First-principles data

Calculations on kappa-carbide Co3AlC with WC yield a unit cell volume (5 atoms) of 50.47 Å³.
With r2SCAN+rVV10, we obtain for orthorhombic BaAuAs [Cmcm, no. 63] a unit cell volume of 345.0 Å³, a number of formula units Z of 4 and a volume per atom of 28.75 Å³.
Calculations on Mg2Cu3Si [P63/mmc] with DFT (r2SCAN) yield a unit cell volume of 167.8 Å³ and a number of formula units Z of 2.
With SevenNet-l3i5 (machine-learned potential), we obtain for tetragonal Pt2Pd8MgInGe2 [I4/mmm, no. 139] a unit cell volume of 461.8 Å³ and a number of atoms in the cell of 28.
Calculations on fcc Pt with EAM (force field) yield a unit cell volume of 62.84 Å³, a number of atoms in the cell of 4 and a volume per atom of 15.71 Å³.
With DFT (LDA), we obtain for ScZr4TiPb4 [P4/m] a unit cell volume (10 atoms) of 225.2 Å³ and a volume per atom of 22.52 Å³.
With r2SCAN+rVV10, we obtain for Na2In2SnSe6 [C2/m] a unit cell volume (Z = 2) of 559.9 Å³ and a volume per atom of 25.45 Å³.
With DFT (r2SCAN), we obtain for rhombohedral BaZr2TaC2N2 [R-3m, no. 166] a unit cell volume (hexagonal axes, Z = 3) of 330.7 Å³ and a volume per atom of 13.78 Å³.
Calculations on orthorhombic DyNiC2 [Amm2, no. 38] with DFT (r2SCAN) yield a unit cell volume of 96.16 Å³ and a number of atoms in the cell of 8.
Calculations on PtNiAgAl3 [P4mm] with hybrid DFT (HSE06) yield a unit cell volume (6 atoms) of 84.96 Å³.
With DFT (PBEsol), we obtain for orthorhombic In2BiSbO8 [Immm, no. 71] a unit cell volume (Z = 2) of 310.1 Å³ and a volume per atom of 12.92 Å³.
Calculations on monoclinic SbAs [P2/m, no. 10] with r2SCAN+rVV10 yield a unit cell volume of 107.3 Å³ and a number of formula units Z of 2.
With DFT (r2SCAN), we obtain for monoclinic AlF3 [P2_1/m, no. 11] a unit cell volume of 723.0 Å³ and a number of atoms in the cell of 56.
Calculations on monoclinic Cd2SnBi3 [C2/m, no. 12] with DFT (r2SCAN) yield a unit cell volume of 898.8 Å³ and a number of atoms in the cell of 24.
With r2SCAN+U, we obtain for monoclinic LiMn4O8 [Cm, no. 8] a unit cell volume of 281.6 Å³ and a number of formula units Z of 2.
With DFT (r2SCAN), we obtain for orthorhombic Ca3Cd3Ga8 [Immm, no. 71] a unit cell volume of 576.0 Å³ and a number of formula units Z of 2.
Calculations on monoclinic GeSn2N4 [P2_1/m, no. 11] with PET-OMAD-S+D3(BJ) (machine-learned potential) yield a unit cell volume (Z = 2) of 208.8 Å³.
Calculations on cubic BaIrP [P2_13, no. 198] with r2SCAN+rVV10 yield a unit cell volume (12 atoms) of 271.4 Å³ and a volume per atom of 22.62 Å³.
With DFT (r2SCAN), we obtain for tetragonal ordered Ba0.5Sr0.5F2 [P4/mmm, no. 123] a unit cell volume (6 atoms) of 107.7 Å³ and a volume per atom of 17.95 Å³.
With r2SCAN+rVV10, we obtain for CrAl31Bi16Sb16 [C2] a unit cell volume (Z = 2) of 3900 Å³.
Calculations on CdZnTe2 [P3m1] with Stillinger-Weber (force field) yield a unit cell volume of 124.1 Å³ and a number of atoms in the cell of 4.
With rVV10, we obtain for monoclinic V2ReS6 [Cm, no. 8] a unit cell volume of 315.8 Å³, a number of formula units Z of 2 and a volume per atom of 17.54 Å³.
Calculations on Rh5Pt2 [C2/m] with DFT (r2SCAN) yield a unit cell volume of 198.2 Å³ and a number of formula units Z of 2.
With DFT (r2SCAN), we obtain for La5YTa2O14 [C2/m] a unit cell volume of 645.8 Å³ and a number of atoms in the cell of 44.
With optB88-vdW, we obtain for Mn2Al3Si3O11(OH)3 [P21/m] a unit cell volume of 462.0 Å³, a number of atoms in the cell of 50 and a volume per atom of 9.240 Å³.
With r2SCAN+rVV10, we obtain for orthorhombic ordered Sn0.25Ge0.75Te [Pmn2_1, no. 31] a unit cell volume (16 atoms) of 456.6 Å³.
Calculations on rhombohedral TaNbTe4 [R3m, no. 160] with r2SCAN+D3(BJ) yield a unit cell volume (hexagonal axes) of 481.9 Å³ and a number of formula units Z of 3.
With DFT (r2SCAN), we obtain for orthorhombic NbCoGe [Pnma, no. 62] a unit cell volume of 167.2 Å³, a number of atoms in the cell of 12 and a volume per atom of 13.93 Å³.
Calculations on tetragonal ordered PbTe0.8Se0.2 [I4/mmm, no. 139] with r2SCAN+rVV10 yield a unit cell volume of 663.6 Å³, a number of atoms in the cell of 20 and a volume per atom of 33.18 Å³.
Calculations on Ag4GaSnSb2 [Pmm2] with PET-MAD-S 1.6 (machine-learned potential) (remark: doubtful: it relaxed to a cell whose proportions differ from the given one's by over 8%) yield a unit cell volume of 170.5 Å³, a number of atoms in the cell of 8 and a volume per atom of 21.31 Å³.
Calculations on tetragonal Ta3VRh4 [I4/mmm, no. 139] with HSE12s yield a unit cell volume (16 atoms) of 239.1 Å³ and a volume per atom of 14.94 Å³.
Calculations on monoclinic Ru3Ni2Co2 [C2/m, no. 12] with DFT (PBEsol) yield a unit cell volume (14 atoms) of 164.3 Å³ and a volume per atom of 11.74 Å³.